First-principles data

- C25H32N2O7 [P1, triclinic]: r2SCAN+rVV10 incompressibility 10 GPa
- ZrPd2Zn [Pmmn]: r²SCAN incompressibility 158 GPa
- DyCrO4 [I4_122, tetragonal]: r2SCAN+U incompressibility 143 GPa
- InCrF6 [C2/m, monoclinic]: r2SCAN+U+rVV10 incompressibility 58 GPa
- NiMnTi2O6 [R3, rhombohedral]: r2SCAN+U incompressibility 188 GPa
- Nb2V3Cr [Cmmm, orthorhombic]: GGA-PBEsol incompressibility 195 GPa
- Sc3Pt2Si4 [C2/m, monoclinic]: r²SCAN incompressibility 135 GPa
- ScPt9In2 [P4/mmm, tetragonal]: r²SCAN incompressibility 219 GPa